Calculated properties

SeO2 (selenium(IV) oxide) [Fdd2] was studied in PET-OMat-S+D3(BJ) (machine-learned potential) (remark: doubtful: it relaxed to a cell whose proportions differ from the given one's by over 8%), where its volume of the conventional unit cell equals 338.0 Å³ and its number of formula units Z equals 8. Within r2SCAN meta-GGA, Ru3Ge3As4 [Im-3m] is found to have a volume of the conventional unit cell of 657.6 Å³, a number of formula units Z of 4 and a volume per atom of 16.44 Å³. Within MACE-MPA-0 (machine-learned potential), Co21B6Sn2 [Fm-3m] is found to have a volume of the conventional unit cell of 1189 Å³ and a number of atoms in the cell of 116. Within r2SCANh, caesium silver bismuth chloride double perovskite is found to have a volume of the conventional unit cell of 1264 Å³, a number of formula units Z of 4 and a volume per atom of 31.60 Å³. Y2NBr3 [C2/m] was studied in r2SCAN+D3(BJ)-ATM, where its volume of the conventional unit cell (Z = 4) equals 618.8 Å³. Within DFT (PBEsol), NbVN [P4/nmm] is found to have a volume of the conventional unit cell of 68.49 Å³ and a number of atoms in the cell of 6. SrCaTa2O6 [Amm2] was studied in DFT (PBE), where its volume of the conventional unit cell (20 atoms) equals 249.9 Å³. Within r2SCAN meta-GGA, La6Ir3Sb [P21/m] is found to have a volume of the conventional unit cell of 611.2 Å³ and a number of formula units Z of 2.